Values from experiment

Q: What cell volume V has been measured for RbGe (cubic, P-43n, Z = 32)?
A: 2295 Å³.